Calculated properties

crystal  symmetry  method  remark  unit cell volume (hexagonal axes) [Å³]  number of atoms in the cell
H4GeNI3  R3  SevenNet-0+D3(BJ) (machine-learned potential)  doubtful: it relaxed to a cell whose proportions differ from the given one's by over 8%  576.5  27